Simulation summary

## triclinic C12H24CuN10O8 (space group No. 2)
r2SCAN+rVV10 results
mean local plus induced spin moment per Cu atom: 1 μ_B

## orthorhombic LiCeSi2 (space group No. 62)
DFT-r2SCAN results
unscreened plasma frequency: 1.43 eV
root mean square (RMS) electron velocity on the Fermi surface: 1.93 ×10⁵ m/s
resistivity–mean free path product (ρλ): 50.4 ×10⁻¹⁶ Ω m²
minimum plasma frequency: 1.29 eV
largest principal value of ωp: 1.63 eV
resistivity–mean free path product along the best axis: 41.9 ×10⁻¹⁶ Ω m²

## orthorhombic Ba2PdPtBi4 (space group No. 38)
r2SCAN+rVV10 results
remark: metallic, and in good metals electrons carry most of the heat
bulk modulus divided by modulus of rigidity: 2.81
longitudinal speed of sound: 2.95 km/s
shear-wave speed cs: 1.45 km/s
average sound velocity: 1.63 km/s
ΘD: 155 K
glass limit of κ_lat: 0.33 W/m·K

## trigonal K9O2Br3F (space group No. 164)
r2SCAN+rVV10 results
ratio of absorption cross-section to particle volume for a small sphere suspended in water at wavelengths of 400 to 700 nm: 1.3 μm²/μm³
ratio of absorption cross-section to particle volume for a small sphere suspended in water at wavelengths of 700 to 1350 nm: 7.2 μm²/μm³

## cubic Ni2Al (space group No. 227), lattice fixed to that of Ni2In
PBEsol+SOC results
computed band gap: 0.00 eV

## trigonal NaNpTiO6 (space group No. 163)
r2SCAN + spin-orbit coupling results
spin-orbit-induced spin splitting in the valence band: 0.00 meV
coefficient α of the SOC-induced valence-band spin splitting: 0.00 eV Å
spin splitting of the conduction band: 0.00 meV
k-linear conduction-band spin-splitting coefficient: 0.00 eV Å

## tetragonal Mg4ZnSe5 (space group No. 119)
DFT-PBEsol results
frequency of the lowest Γ-point optical mode (negative values denote imaginary frequencies): 47.52 1/cm
mean clamped-ion dielectric constant: 5.179
orientationally averaged refractive index in the long-wavelength limit: 2.276
signed birefringence (nε − nω): -0.030

## cubic Cu2Ge (space group No. 225)
DFT-r2SCAN results
elastic modulus C44: 36.07 GPa
νH: 0.399
longitudinal sound velocity vl (polycrystalline): 4.415 km/s
transverse sound velocity vt of the polycrystalline aggregate: 1.811 km/s
Debye temperature from elastic constants: 248.4 K

## rhombohedral CuNi2IrO6 (space group No. 146), evaluated at temperature T = 300 K
r2SCAN+U results
remark: metallic, and in good metals electrons carry most of the heat; the lattice part leaves out scattering by electrons, so may be too high
lattice contribution to the thermal conductivity parallel to a: 9.2 W/m·K
lattice thermal conductivity κl in the b direction: 9.2 W/m·K
κ_lat (c axis): 9.3 W/m·K

## orthorhombic GaSn (space group No. 59)
DFT-r2SCAN results
real relative permittivity (n² − k²) at 633 nm: -39
imaginary permittivity ε″ at 633 nm: 37

## hexagonal In3CuAl3Ge2 (space group No. 189)
PBEsol+D3(BJ) results
E_f: 0.03 eV per atom

## orthorhombic Ba5P4 (space group No. 62)
DFT-HSE06 results
high-frequency dielectric constant: 7.78
optical index n: 2.79
optical birefringence: 0.042
sub-bandgap reflectance: 0.223
αel: 48.0 Å³ per formula unit

## Sn2PtS4Se2 (space group C2/m), -1% biaxial strain in the (100) plane
PET-OMat-S+D3(BJ) (machine-learned potential) results
frequency of the lowest Γ-point optical mode (negative values denote imaginary frequencies): 55.23 1/cm

## orthorhombic Ba2MgAu (space group No. 38)
MACE-MPA-0 (machine-learned potential) results
bulk modulus: 20 GPa

## PtAuZn6 (space group R-3m)
DFT-r2SCAN results
bare intraband plasma frequency ħω_p: 8.64 eV
smallest eigenvalue of the unscreened plasma frequency tensor: 8.51 eV
lowest plasmon energy ħω_pl: 13.18 eV
plasmonic FOM (−Re ε/Im ε) at 633 nm: 0.58
solar absorptivity of the opaque material: 25 %
VLT (10 nm film): 23 %

## orthorhombic BaPdAs2 (space group No. 63), (0 1 0) face, outermost layer As, subsurface Ba
DFT-r2SCAN results
tensile surface stress τ averaged over in-plane directions: 0.3 N/m

## orthorhombic TlMnVS3 (space group No. 63)
DFT-r2SCAN results
E_f: -0.94 eV per atom

## monoclinic Mg31Pd2Zr15O64 (space group No. 6)
DFT-r2SCAN results
V/N: 12.8 Å^3/atom

## triclinic KInAs2O7 (space group No. 2)
DFT-r2SCAN results
stiffness matrix element C24: 0.4 GPa
stiffness matrix element C25: 0.2 GPa
stiffness matrix element C26: -1.2 GPa
stiffness matrix element C34: 5.1 GPa
stiffness matrix element C35: 8.2 GPa
stiffness matrix element C36: -5.8 GPa

## TlFeF3 (space group Cmmm)
r2SCAN+U results
convex hull distance ΔE_hull: 0.0 meV atom⁻¹
theoretical density: 7.21 g cm⁻³
formation enthalpy with spin-orbit coupling: -2.275 eV per atom

## cubic Cs2BaCaH6 (space group No. 225)
r2SCAN+U ΔSCF, scaled to measurement results
estimated E_abs (Ce³⁺, lowest 4f→5d): 2.23 eV

## monoclinic ZnGeN2 (space group No. 14)
DFT-r2SCAN results
electron Fröhlich coupling constant: 0.514
polaron binding energy E_pol (electron): 40 meV
effective mass of the electron polaron: 0.22 m₀
Fröhlich polaron coupling constant for holes: 1.79
stabilisation energy of the hole polaron: 140 meV

## tetragonal AlPS4 (space group No. 112), beryllium substitutional on aluminum, growth conditions most conducive to defect formation
r2SCAN+rVV10 with HSE06 band edges results
remark: further charges may be stable
formation energy ΔEf with the Fermi level at the center of the bandgap: 0.29 eV

## hexagonal RbNiH3 (space group No. 194)
r2SCAN shifted to the HSE06 gap results
n(E ⊥ c) at 589 nm: 1.82
refractive index nc at 589 nm: 3.16

## Si2Ta2O9 deposited on molybdenum disulfide monolayer
r2SCAN with hybrid band edges results
remark: a learned potential made the glass; this method failed its lab check
CBO (barrier for electrons): 1.245 eV
VBO (barrier for holes): 3.424 eV

## orthorhombic ZnMn2O4 (space group No. 70)
r2SCAN+U shifted to the HSE06 gap results
real part of the refractive index for E ∥ a at 589 nm: 2.30
refractive index along the b axis at 589 nm: 2.27
refractive index nc at 589 nm: 2.02
observed: ZnMn2O4 (hetaerolite, I41/amd): refractive index 2.34 (at 589 nm, in the basal plane), refractive index 2.14 (at 589 nm, along c)

## orthorhombic SrBi2F11 (space group No. 72)
DFT-r2SCAN results
theoretical density: 4.99 g cm⁻³

## NiAgAl (space group Cmcm), on the lattice of NiCuAl
PBEsol+SOC results
electronic density of states near the Fermi level (within about 0.2 eV): 0.267 states/eV per atom

## wurtzite AlAs (space group No. 186), nitrogen substitutional on arsenic
DFT-HSE06 results
(0/1−) charge transition level above the VBM: 2.35 eV
(0/1−) charge transition level below the CBM: 0.04 eV

## orthorhombic Fe2PtO6 (space group No. 58)
r2SCAN+U results
mean Bader effective charge QB of Fe: 1.96 e
mean Bader effective charge QB of Pt: 1.83 e
mean Bader effective charge QB of O: -0.96 e

## strontium hafnate (010)/monoclinic alumina(100) junction
r2SCAN+rVV10 results
work of separation per unit area: 2.13 J m⁻²
shortest distance across the interface: 1.92 angstrom
interfacial dipole: -1.07 eV

## hexagonal Co7As (space group No. 187)
DFT-r2SCAN results
bulk modulus: 196 GPa